At the HSE06 hybrid DFT level, NbSe₂I₂ (space group C2/m, No. 12) shows a calculated VBM–CBM gap of 1.79 eV. At the HSE06 hybrid DFT level, a cubic CuBr (110)/cubic GaAs (110) heterostructure (remark: not checked against measurements) shows a hole barrier from CuBr into GaAs of -0.44 eV and an electron barrier from GaAs into CuBr of 0.41 eV. In experiments on the interface of GaAs with CuBr, the valence band offset is 0.85 eV (in size, photoemission) and the conduction band offset is 0.74 eV (in size, photoemission).